crystal; space group; method; result
In2B3N5; I-4m2; PBEsol; "unit cell volume 179.4 Å³; number of formula units Z 2"
Sc₃Au₂Zn; P4/mmm; PBEsol; "volume of the conventional unit cell 111.5 Å³; number of formula units Z 1; volume per atom 18.58 Å³"
FeCr₂Te₄; Fd3̄m; r2SCAN; "unit-cell volume 1463 Å³; number of formula units Z 8"
MgY₂SiN₄; I4̄2m; PBEsol; "volume of the unit cell (16 atoms) 227.2 Å³; volume per atom 14.20 Å³"
SnSb; R-3m; r2SCAN; "unit cell volume (hexagonal axes, 24 atoms) 697.2 Å³; volume per atom 29.05 Å³"
ordered Sn₀.₃₇₅Si₀.₁₂₅Ge₀.₅; Amm2; MACE-MPA-0 (machine-learned potential); "cell volume V 357.4 Å³; number of atoms in the cell 16"
HfN; P6₃/mmc; r2SCAN; cell volume V (8 atoms) 93.04 Å³
arsenopyrite-type FeAsSe; -; r2SCAN; unit cell volume (12 atoms) 188.2 Å³